Task: estimate the HSE06 + spin-orbit coupling result for Cu2CdSnTe3Se in #8.
Answer: undoped Seebeck coefficient along the third-best conducting direction at 300 K -461 μV/K, undoped Seebeck coefficient along the third-best conducting direction at 600 K -261 μV/K and undoped Seebeck coefficient along the third-best conducting direction at 900 K -179 μV/K

Task: estimate the r2SCAN + spin-orbit coupling result for AgGaTe2 in I-42d (remark: The undoped crystal's own electrons and holes change the coefficient by 10 μV/K or more up to 10¹⁸ per cm³ at 900 K, and the second set's often at heavier doping and lower temperature too. Those values hang on the gap, and on giving electrons and holes the same relaxation time. r2SCAN usually makes a gap too narrow. HSE06 gives these bands a gap of 1.05 eV).
Answer: intrinsic Seebeck coefficient along the a axis at 600 K -354 μV/K, intrinsic Seebeck coefficient along the a axis at 900 K -225 μV/K, intrinsic Scc(600 K) -330 μV/K and intrinsic Scc(900 K) -221 μV/K

Q: What does r2SCAN + spin-orbit coupling give for Sr3Al2MoO9 in P-3m1?
A: The Seebeck coefficient α at 900 K without doping is 36 μV/K.

Q: What does HSE06 + spin-orbit coupling give for Bi2Sn3Se6 in #166?
A: The Seebeck coefficient α at 300 K without doping is 114 μV/K, the Seebeck coefficient α at 600 K without doping is 120 μV/K and the Seebeck coefficient α at 900 K without doping is 95 μV/K.

Q: What does HSE06 + spin-orbit coupling give for GeS in P4/nmm?
A: The Seebeck coefficient α at 600 K without doping is 188 μV/K and the Seebeck coefficient α at 900 K without doping is 133 μV/K.

Task: estimate the r2SCAN + spin-orbit coupling result for CuGa2AsSe2 in #119 (remark: The undoped crystal's own electrons and holes change the coefficient by 10 μV/K or more up to 10¹⁸ per cm³ at 300 K, up to 10¹⁹ at 600 K and up to 10²⁰ at 900 K, and the second set's often at heavier doping and lower temperature too. Those values, of which some even have their sign reversed, hang on the gap, and on giving electrons and holes the same relaxation time. r2SCAN usually makes a gap too narrow. HSE06 gives these bands a gap of 0.82 eV).
Answer: intrinsic Seebeck coefficient along the a axis at 300 K -212 μV/K, intrinsic Seebeck coefficient along the a axis at 600 K -108 μV/K, intrinsic Seebeck coefficient along the a axis at 900 K -83 μV/K, intrinsic Scc(300 K) -228 μV/K, intrinsic Scc(600 K) -126 μV/K and intrinsic Scc(900 K) -106 μV/K

Q: What does r2SCAN + spin-orbit coupling give for β-SnS (remark: The undoped crystal's own electrons and holes change the coefficient by 10 μV/K or more up to 10¹⁸ per cm³ at 600 K and up to 10¹⁹ at 900 K, and the second set's often at heavier doping and lower temperature too. Those values hang on the gap, and on giving electrons and holes the same relaxation time. r2SCAN usually makes a gap too narrow. HSE06 gives these bands a gap of 0.55 eV)?
A: The Seebeck coefficient α at 300 K without doping is 191 μV/K, the Seebeck coefficient α at 600 K without doping is 99 μV/K and the Seebeck coefficient α at 900 K without doping is 60 μV/K.

Task: estimate the HSE06 + spin-orbit coupling result for AuAsTe in #29.
Answer: Seebeck coefficient α at 600 K without doping -149 μV/K and Seebeck coefficient α at 900 K without doping -108 μV/K

Task: estimate the r2SCAN + spin-orbit coupling result for As2Se3 in C2/m (remark: The undoped crystal's own electrons and holes change the coefficient by 10 μV/K or more up to 10¹⁸ per cm³ at 600 K and up to 10¹⁹ at 900 K, and the second set's often at heavier doping and lower temperature too. Those values, of which some even have their sign reversed, hang on the gap, and on giving electrons and holes the same relaxation time. r2SCAN usually makes a gap too narrow. HSE06 gives these bands a gap of 1.03 eV).
Answer: intrinsic thermopower along the most conductive direction at 600 K -405 μV/K, intrinsic thermopower along the most conductive direction at 900 K -291 μV/K, intrinsic thermopower along the second most conductive direction at 600 K -294 μV/K and intrinsic thermopower along the second most conductive direction at 900 K -183 μV/K

Task: estimate the r2SCAN + spin-orbit coupling result for ZnInGaTeSe3 in P1.
Answer: Seebeck coefficient α at 900 K without doping -553 μV/K

Q: What does r2SCAN + spin-orbit coupling give for C7H6CuIN4 in #5 (remark: The undoped crystal's own electrons and holes change the coefficient by 10 μV/K or more up to 10¹⁸ per cm³ at 900 K, and the second set's often at heavier doping and lower temperature too. Those values hang on the gap, and on giving electrons and holes the same relaxation time. r2SCAN usually makes a gap too narrow. HSE06 gives these bands a gap of 2.79 eV; The holes are so heavy that they may hop rather than move in bands, which the calculation assumes)?
A: The intrinsic thermopower along the most conductive direction at 900 K is -823 μV/K, the intrinsic thermopower along the second most conductive direction at 900 K is 839 μV/K and the undoped Seebeck coefficient along the third-best conducting direction at 900 K is -783 μV/K.

Q: What does r2SCAN + spin-orbit coupling give for Nb2PdS5 in C2/m (remark: The undoped crystal's own electrons and holes change the coefficient by 10 μV/K or more up to 10²¹ per cm³ at 300 K, up to 10²¹ at 600 K and up to 10²¹ at 900 K, and the second set's often at heavier doping and lower temperature too. Those values, of which some even have their sign reversed, hang on the overlap, and on giving electrons and holes the same relaxation time. r2SCAN can close a real gap. HSE06 gives these bands no gap)?
A: The Seebeck coefficient α at 300 K without doping is 9 μV/K, the Seebeck coefficient α at 600 K without doping is -9 μV/K and the Seebeck coefficient α at 900 K without doping is -19 μV/K.

Task: estimate the HSE06 + spin-orbit coupling result for Bi2MgS4 in C2/m.
Answer: intrinsic thermopower along the most conductive direction at 900 K -614 μV/K

Q: What does r2SCAN + spin-orbit coupling give for BaZnGe in P63/mmc (remark: The undoped crystal's own electrons and holes change the coefficient by 10 μV/K or more up to 10²¹ per cm³ at 300 K, up to 10²¹ at 600 K and up to 10²¹ at 900 K, and the second set's often at heavier doping and lower temperature too. Those values, of which some even have their sign reversed, hang on the overlap, and on giving electrons and holes the same relaxation time. r2SCAN can close a real gap. HSE06 gives these bands no gap)?
A: The intrinsic Seebeck coefficient along the a axis at 300 K is 2 μV/K, the intrinsic Seebeck coefficient along the a axis at 600 K is 4 μV/K, the intrinsic Seebeck coefficient along the a axis at 900 K is 9 μV/K, the intrinsic Scc(300 K) is -32 μV/K, the intrinsic Scc(600 K) is -59 μV/K and the intrinsic Scc(900 K) is -78 μV/K.

Q: What does r2SCAN + spin-orbit coupling give for BaMg2Si2 in #139 (remark: The undoped crystal's own electrons and holes change the coefficient by 10 μV/K or more up to 10²¹ per cm³ at 300 K, up to 10²¹ at 600 K and up to 10²¹ at 900 K, and the second set's often at heavier doping and lower temperature too. Those values, of which some even have their sign reversed, hang on the overlap, and on giving electrons and holes the same relaxation time. r2SCAN can close a real gap. HSE06 gives these bands no gap)?
A: The Seebeck coefficient α at 300 K without doping is 2 μV/K, the Seebeck coefficient α at 600 K without doping is -1 μV/K and the Seebeck coefficient α at 900 K without doping is -11 μV/K.

Q: What does r2SCAN + spin-orbit coupling give for SrGa2Te4 in #66 (remark: The undoped crystal's own electrons and holes change the coefficient by 10 μV/K or more up to 10¹⁸ per cm³ at 600 K and up to 10¹⁹ at 900 K, and the second set's often at heavier doping and lower temperature too. Those values, of which some even have their sign reversed, hang on the gap, and on giving electrons and holes the same relaxation time. r2SCAN usually makes a gap too narrow. HSE06 gives these bands a gap of 0.85 eV)?
A: The Seebeck coefficient α at 300 K without doping is -349 μV/K, the Seebeck coefficient α at 600 K without doping is -230 μV/K and the Seebeck coefficient α at 900 K without doping is -172 μV/K.

Q: What does r2SCAN + spin-orbit coupling give for GeSe in R-3m (remark: The undoped crystal's own electrons and holes change the coefficient by 10 μV/K or more up to 10¹⁹ per cm³ at 300 K, up to 10²⁰ at 600 K and up to 10²⁰ at 900 K, and the second set's often at heavier doping and lower temperature too. Those values, of which some even have their sign reversed, hang on the gap, and on giving electrons and holes the same relaxation time. r2SCAN usually makes a gap too narrow. HSE06 gives these bands a gap of 0.23 eV)?
A: The intrinsic Seebeck coefficient along the a axis at 300 K is -191 μV/K, the intrinsic Seebeck coefficient along the a axis at 600 K is -116 μV/K, the intrinsic Seebeck coefficient along the a axis at 900 K is -90 μV/K, the intrinsic Scc(300 K) is -8 μV/K, the intrinsic Scc(600 K) is -26 μV/K and the intrinsic Scc(900 K) is -34 μV/K.

Task: estimate the r2SCAN + spin-orbit coupling result for O3-NaRhO2 in #166 (remark: The undoped crystal's own electrons and holes change the coefficient by 10 μV/K or more up to 10¹⁸ per cm³ at 900 K, and the second set's often at heavier doping and lower temperature too. Those values hang on the gap, and on giving electrons and holes the same relaxation time. r2SCAN usually makes a gap too narrow. HSE06 gives these bands a gap of 3.22 eV; The holes are so heavy that they may hop rather than move in bands, which the calculation assumes).
Answer: Seebeck coefficient α at 900 K without doping -745 μV/K

Q: What does HSE06 + spin-orbit coupling give for 2H delafossite AgInO2?
A: The intrinsic Seebeck coefficient along the a axis at 900 K is -470 μV/K and the intrinsic Scc(900 K) is -700 μV/K.

Q: What does HSE06 + spin-orbit coupling give for PbPdO2 in #74?
A: The intrinsic Seebeck coefficient along the a axis at 600 K is 246 μV/K, the intrinsic Seebeck coefficient along the a axis at 900 K is 140 μV/K, the undoped thermopower at 600 K with ∇T along b is 252 μV/K, the undoped thermopower at 900 K with ∇T along b is 148 μV/K, the intrinsic Scc(600 K) is 149 μV/K and the intrinsic Scc(900 K) is 87 μV/K.

Task: estimate the HSE06 + spin-orbit coupling result for InGeSe3 in #162.
Answer: intrinsic Seebeck coefficient along the a axis at 900 K -633 μV/K and intrinsic Scc(900 K) -262 μV/K

Task: estimate the r2SCAN + spin-orbit coupling result for tetradymite-type Sb2Te2Se in #166 (remark: The undoped crystal's own electrons and holes change the coefficient by 10 μV/K or more up to 10¹⁸ per cm³ at 300 K, up to 10¹⁹ at 600 K and up to 10²⁰ at 900 K, and the second set's often at heavier doping and lower temperature too. Those values hang on the gap, and on giving electrons and holes the same relaxation time. r2SCAN usually makes a gap too narrow. HSE06 gives these bands a gap of 0.03 eV).
Answer: intrinsic Seebeck coefficient along the a axis at 300 K -66 μV/K, intrinsic Scc(300 K) 152 μV/K, intrinsic Scc(600 K) 228 μV/K and intrinsic Scc(900 K) 220 μV/K

Task: estimate the HSE06 + spin-orbit coupling result for rhombohedral AgBiSe2.
Answer: intrinsic Seebeck coefficient along the a axis at 300 K -6 μV/K, intrinsic Seebeck coefficient along the a axis at 600 K 34 μV/K, intrinsic Seebeck coefficient along the a axis at 900 K 60 μV/K, intrinsic Scc(300 K) 571 μV/K, intrinsic Scc(600 K) 474 μV/K and intrinsic Scc(900 K) 393 μV/K

Task: estimate the r2SCAN + spin-orbit coupling result for Bi2AsS2 in #12 (remark: The undoped crystal's own electrons and holes change the coefficient by 10 μV/K or more up to 10¹⁹ per cm³ at 300 K, up to 10¹⁹ at 600 K and up to 10²⁰ at 900 K, and the second set's often at heavier doping and lower temperature too. Those values, of which some even have their sign reversed, hang on the gap, and on giving electrons and holes the same relaxation time. r2SCAN usually makes a gap too narrow. HSE06 gives these bands a gap of 0.12 eV).
Answer: undoped Seebeck coefficient along the third-best conducting direction at 300 K 17 μV/K, undoped Seebeck coefficient along the third-best conducting direction at 600 K -9 μV/K and undoped Seebeck coefficient along the third-best conducting direction at 900 K -24 μV/K

Q: What does r2SCAN + spin-orbit coupling give for anti-K2NiF4-type Ca4Sb2O?
A: The intrinsic Seebeck coefficient along the a axis at 600 K is -303 μV/K, the intrinsic Seebeck coefficient along the a axis at 900 K is -208 μV/K, the intrinsic Scc(600 K) is 380 μV/K and the intrinsic Scc(900 K) is 266 μV/K.

Q: What does HSE06 + spin-orbit coupling give for K2NiAs2 in #63?
A: The intrinsic Seebeck coefficient along the a axis at 900 K is -889 μV/K, the undoped thermopower at 900 K with ∇T along b is -446 μV/K and the intrinsic Scc(900 K) is 114 μV/K.

Task: estimate the r2SCAN + spin-orbit coupling result for Cd4SeS3 in R3m.
Answer: intrinsic Seebeck coefficient along the a axis at 600 K -569 μV/K, intrinsic Seebeck coefficient along the a axis at 900 K -408 μV/K, intrinsic Scc(600 K) -1012 μV/K and intrinsic Scc(900 K) -698 μV/K

Task: estimate the r2SCAN + spin-orbit coupling result for Ca4SbPO in #107.
Answer: Seebeck coefficient α at 900 K without doping -231 μV/K

Q: What does r2SCAN + spin-orbit coupling give for SrBiS2F in P4/nmm (remark: The undoped crystal's own electrons and holes change the coefficient by 10 μV/K or more up to 10¹⁸ per cm³ at 600 K and up to 10¹⁹ at 900 K, and the second set's often at heavier doping and lower temperature too. Those values, of which some even have their sign reversed, hang on the gap, and on giving electrons and holes the same relaxation time. r2SCAN usually makes a gap too narrow. HSE06 gives these bands a gap of 0.70 eV)?
A: The Seebeck coefficient α at 300 K without doping is -217 μV/K, the Seebeck coefficient α at 600 K without doping is -140 μV/K and the Seebeck coefficient α at 900 K without doping is -120 μV/K.

Task: estimate the HSE06 + spin-orbit coupling result for YMgIn in #189.
Answer: intrinsic Seebeck coefficient along the a axis at 300 K 2 μV/K, intrinsic Seebeck coefficient along the a axis at 600 K -1 μV/K, intrinsic Seebeck coefficient along the a axis at 900 K -6 μV/K, intrinsic Scc(300 K) -16 μV/K, intrinsic Scc(600 K) -32 μV/K and intrinsic Scc(900 K) -36 μV/K

Q: What does HSE06 + spin-orbit coupling give for SrSnP in P4/nmm?
A: The Seebeck coefficient α at 300 K without doping is -2 μV/K.

Task: estimate the HSE06 + spin-orbit coupling result for α-PbO.
Answer: Seebeck coefficient α at 900 K without doping -628 μV/K